With r2SCAN, we obtain for Sc2Zn15Al2 (R-3m) a resistivity–mean free path product along the worst axis of 23.4 ×10⁻¹⁶ Ω m².
Calculations on ScZr2Ti3N6 (C2/m) with r2SCAN yield a resistivity–mean free path product along the worst axis of 10.1 ×10⁻¹⁶ Ω m².
With r2SCAN, we obtain for monoclinic Zr2TiPd4As4 (Pm) a resistivity–mean free path product along the worst axis of 299 ×10⁻¹⁶ Ω m².
With r2SCAN, we obtain for orthorhombic YNiPd (Imma) a resistivity–mean free path product along the worst axis of 19.4 ×10⁻¹⁶ Ω m².
Calculations on tetragonal LaMgBi2 (P4/nmm) with r2SCAN+rVV10 yield a resistivity–mean free path product along the worst axis of 45.8 ×10⁻¹⁶ Ω m² and a spin polarization P of the electric current of 4 %.
With r2SCAN, we obtain for trigonal Li13Sn5 (P-3m1) a resistivity–mean free path product along the worst axis of 45.3 ×10⁻¹⁶ Ω m².
Calculations on orthorhombic Hf2TiNi3 (Pmmn) with r2SCAN yield a resistivity–mean free path product along the worst axis of 35.5 ×10⁻¹⁶ Ω m².
Calculations on NbMnP (P-62m) with r2SCAN yield a resistivity–mean free path product along the worst axis of 28.4 ×10⁻¹⁶ Ω m² and a spin polarization P of the electric current of 9 %.
With r2SCAN+rVV10, we obtain for monoclinic TiAsSe4 (C2/m) a resistivity–mean free path product along the worst axis of 76.9 ×10⁻¹⁶ Ω m².
With r2SCAN, we obtain for monoclinic Ca8Ir2Zn (Cm) a resistivity–mean free path product along the worst axis of 38.2 ×10⁻¹⁶ Ω m².
With r2SCAN, we obtain for Ni2B (C2/m) a resistivity–mean free path product along the worst axis of 17.3 ×10⁻¹⁶ Ω m².
Calculations on tetragonal NdB4 (P4/mbm) with r2SCAN yield a resistivity–mean free path product along the worst axis of 47.0 ×10⁻¹⁶ Ω m².
Calculations on Fe2MnAl (P4mm) with r2SCAN yield a resistivity–mean free path product along the worst axis of 11.7 ×10⁻¹⁶ Ω m² and a spin polarization P of the electric current of 68 %.
Calculations on hexagonal MnPdCu6 (P-6m2) with r2SCAN yield a resistivity–mean free path product along the worst axis of 13.0 ×10⁻¹⁶ Ω m² and a spin polarization P of the electric current of 26 %.
With r2SCAN, we obtain for monoclinic La2Mn2Si2C (C2/m) a resistivity–mean free path product along the worst axis of 45.0 ×10⁻¹⁶ Ω m².
With r2SCAN, we obtain for tetragonal Ag4Zn3Al (P4/mmm) a resistivity–mean free path product along the worst axis of 11.6 ×10⁻¹⁶ Ω m².
Calculations on orthorhombic Sc6Ag5Zn (Cmmm) with r2SCAN yield a resistivity–mean free path product along the worst axis of 13.6 ×10⁻¹⁶ Ω m².
Calculations on Sr3OsO6 (P-1) with r2SCAN yield a resistivity–mean free path product along the worst axis of 324 ×10⁻¹⁶ Ω m².
With r2SCAN, we obtain for monoclinic ScCrFe (C2/m) a resistivity–mean free path product along the worst axis of 22.1 ×10⁻¹⁶ Ω m² and a spin polarization P of the electric current of 27 %.
Calculations on tetragonal Ca3ZrPd4 (P4/mmm) with r2SCAN yield a resistivity–mean free path product along the worst axis of 34.0 ×10⁻¹⁶ Ω m².
Calculations on orthorhombic Y3Cu4Sn2Si2 (Immm) with r2SCAN yield a resistivity–mean free path product along the worst axis of 53.9 ×10⁻¹⁶ Ω m².
With r2SCAN, we obtain for Rh5Pt4 (I4/mmm) a resistivity–mean free path product along the worst axis of 4.18 ×10⁻¹⁶ Ω m².
Calculations on SnBi (Imm2) with r2SCAN+rVV10 yield a resistivity–mean free path product along the worst axis of 9.35 ×10⁻¹⁶ Ω m².
Calculations on Sr2RhCu3As4 (P-4m2) with r2SCAN yield a resistivity–mean free path product along the worst axis of 44.5 ×10⁻¹⁶ Ω m².